hexagonal VS(10-12) surface (P6$_{3}$/mmc), S termination above 2 V; r2SCAN meta-GGA; computed gap at face 0.60 eV
orthorhombic Ag$_{2}$SnTeSe$_{2}$(100) surface (Cmc2$_{1}$), AgSe termination above SnTe; r2SCAN+rVV10; computed gap at face 0.24 eV
CaGa2As2 (R-3m), (10-11) surface, ending in half a plane of Ca over As; r2SCAN meta-GGA; computed gap at face 0.18 eV
10H-ZnS(21-30) surface (P6$_{3}$mc), ZnS (out of Zn$_{3}$S$_{3}$) termination above half a layer of Zn$_{4}$S$_{4}$, Zn$_{2}$S$_{2}$ (out of Zn$_{3}$S$_{3}$) and Zn$_{3}$S$_{3}$; r2SCAN meta-GGA; computed gap at face 1.68 eV
CaAg2F6 (P-1), (1-10) surface, ending in F over F, F and CaAg2; r2SCAN+rVV10; computed gap at face 0.91 eV
orthorhombic MgZnO$_{2}$(100) surface (Pna2$_{1}$), MgZnO$_{2}$ termination above MgZnO$_{2}$; r2SCAN meta-GGA; computed gap at face 2.28 eV
tetragonal Ba$_{2}$ZnO$_{2}$F$_{2}$(105) surface (I4/mmm), half a layer of O termination above BaF; r2SCAN meta-GGA; computed gap at face 1.50 eV
calcium ferrite-type MgAl$_{2}$O$_{4}$(201) surface (Pnma), Al termination above O; r2SCAN meta-GGA; computed gap at face 4.20 eV
melilite-type Y$_{2}$Be$_{2}$GeO$_{7}$(101) surface, BeO (out of BeO$_{2}$) termination above O (out of BeO$_{2}$) and YO; r2SCAN meta-GGA; computed gap at face 4.02 eV
orthorhombic Ba$_{2}$Ge(100) surface (Pnma), Ba termination above Ba; r2SCAN meta-GGA; computed gap at face 0.00 eV
orthorhombic BaLaCuS$_{3}$(100) surface (Pnma), half a layer of Cu termination above S, Ba, S, S, La, La, S, S, Ba, S and 2 Cu; r2SCAN meta-GGA; computed gap at face 1.28 eV